First-principles data

## Sr2YWO6 in C2/m
r2SCAN+U and HSE06 results
strongest infrared line: 555 cm-1
strongest infrared line's intensity: 1752 km/mol
total infrared intensity: 10925 km/mol
highest polar longitudinal frequency: 749 cm-1

## ZnRhF5 in C2/c
r2SCAN results
strongest infrared line: 574 cm-1
strongest infrared line's intensity: 578 km/mol
total infrared intensity: 1861 km/mol
highest polar longitudinal frequency: 676 cm-1

## Ga8O5(BO4)(BO3)3 in Cm
r2SCAN results
strongest infrared line: 1316 cm-1
strongest infrared line's intensity: 3122 km/mol
total infrared intensity: 23818 km/mol
highest polar longitudinal frequency: 1393 cm-1

## Ba4SrSn5O15 in P4/mmm
r2SCAN results
strongest infrared line: 250 cm-1
strongest infrared line's intensity: 3388 km/mol
total infrared intensity: 19908 km/mol
highest polar longitudinal frequency: 796 cm-1

## Mg2Sn2AsP3 in C2
r2SCAN+rVV10 and r2SCAN results
strongest infrared line: 332 cm-1
strongest infrared line's intensity: 581 km/mol
total infrared intensity: 2903 km/mol
highest polar longitudinal frequency: 385 cm-1

## Li2Co(SO4)2 in P21/c
r2SCAN+U and HSE06 results
strongest infrared line: 1085 cm-1
strongest infrared line's intensity: 1899 km/mol
total infrared intensity: 7998 km/mol
highest polar longitudinal frequency: 1249 cm-1

## Ca2CrO3(PO4) in Cm
r2SCAN+U and HSE06 results
strongest infrared line: 768 cm-1
strongest infrared line's intensity: 1372 km/mol
total infrared intensity: 9616 km/mol
highest polar longitudinal frequency: 1130 cm-1

## Ca3SbP in Pnma
r2SCAN+rVV10 and r2SCAN results
strongest infrared line: 293 cm-1
strongest infrared line's intensity: 417 km/mol
total infrared intensity: 2333 km/mol
highest polar longitudinal frequency: 345 cm-1

## NiCoGeO4 in Imma
r2SCAN+U and HSE06 results
strongest infrared line: 658 cm-1
strongest infrared line's intensity: 670 km/mol
total infrared intensity: 4086 km/mol
highest polar longitudinal frequency: 770 cm-1

## BaV4O9 in P2/c
r2SCAN+U and PBEsol+U results
strongest infrared line: 478 cm-1
strongest infrared line's intensity: 2275 km/mol
total infrared intensity: 12563 km/mol
highest polar longitudinal frequency: 1001 cm-1